First-principles data

Fe1 Ga1 Ni1 O4 [#74] / r²SCAN+U / rms vibrational amplitude of Ga in the a direction at 298 K 0.066 Å / root-mean-square displacement of gallium atoms along b at 298 K 0.058 Å / rms thermal displacement of Ga atoms parallel to c at 298 K 0.061 Å / rms vibrational amplitude of O in the a direction at 298 K 0.070 Å / root-mean-square displacement of oxygen atoms along b at 298 K 0.068 Å / rms thermal displacement of O atoms parallel to c at 298 K 0.068 Å
Ca1 O1, La_Ca defect, in the growth that favours it most / r²SCAN with HSE06 band edges (remark: further charges may be stable) / midgap formation energy -1.06 eV
Ca4 N4 Ru1 [#2] / r²SCAN+rVV10 / average volume per atom 15.0 Å³ per atom
Co1 Ir1 Mn1 Sn1 [#216] / PBEsol / average volume per atom 14.2 Å³ per atom
B1 N2 Zr4 [#12] / r2SCAN / calculated density 6.47 g/cm³ / decomposition energy (negative if stable) 63 meV per atom / cohesive energy of the solid 6.84 eV/atom / DOS at EF 0.34 per eV per atom
Heusler Co2FeIn [Fm-3m] / SevenNet-0 (machine-learned potential) / minimum optical phonon frequency ω_min at the Γ point (imaginary modes negative) 153.0 1/cm
Se1 Te1 Zr1 [#156] / rev-vdW-DF2 / average DOS within approximately ±0.2 eV of the Fermi level 0.276 states/eV per atom
(101) C6H3Li2N3O7 surface [#4], outermost layer O, subsurface Li and OH / r²SCAN+rVV10 / filled surface-state position with respect to the VB maximum 0.18 eV / directionally averaged tensile surface stress 0.0 N/m
(0001) Ba(ClO4)2·3H2O surface [#176], outermost layer O3H6, subsurface O, from the bulk band edges / r2SCAN / surface ionization energy 7.68 eV
Be1 Cd1 O2 [#26] / r2SCAN (remark: without LO-TO splitting) / top zone-centre optical mode 805 1/cm
RbK3Cu2P2 [Pm] / r²SCAN+rVV10 / average volume per atom 26.2 Å³ per atom
Ac1 O8 Tl1 W2 [#82], neutral V_Tl defect, Tl-rich / r2SCAN / formation energy E_f 2.89 eV